Computed values

When BaGaAlO₄ (P2₁) is calculated with r2SCAN, the conventional cell volume (28 atoms) is 430.1 Å³.

When LiYMgWO₆ (P2₁) is calculated with PBE0, the conventional cell volume (Z = 2) is 222.4 Å³.

When V2GeSi3 (P4mm) is calculated with r2SCAN, the conventional cell volume is 78.18 Å³, the number of formula units Z is 1 and the volume per atom is 13.03 Å³.

We ran HSE06 on Mg₂NiPd (Fm3̄m) and found that its conventional cell volume (Z = 4) is 238.2 Å³.

We ran PBE on NaCl-type ScBi and found that its conventional cell volume (Z = 4) is 218.9 Å³.

We ran r2SCAN on SrHg (Pm3̄m) and found that its conventional cell volume (2 atoms) is 62.51 Å³ and its volume per atom is 31.25 Å³.

We ran PBEsol on ScAg₂Mg (Fm3̄m) and found that its conventional cell volume is 294.6 Å³, its number of atoms in the cell is 16 and its volume per atom is 18.41 Å³.

When HfZrSnS6 (R3) is calculated with HSE06+D3(BJ), the conventional cell volume (hexagonal axes) is 585.0 Å³ and the number of formula units Z is 3.

We ran PBE on AgBi₂ (P6/mmm) and found that its conventional cell volume (Z = 1) is 86.40 Å³.

We ran PBEsol on Ti₄AlSb (P1̄) and found that its conventional cell volume (6 atoms) is 101.5 Å³ and its volume per atom is 16.91 Å³.

When CsBaN₃O₆ (R3) is calculated with r2SCAN, the conventional cell volume (hexagonal axes, Z = 3) is 625.6 Å³.

When α′-Ag₃In is calculated with r2SCAN+D3(BJ), the conventional cell volume (Z = 1) is 71.84 Å³.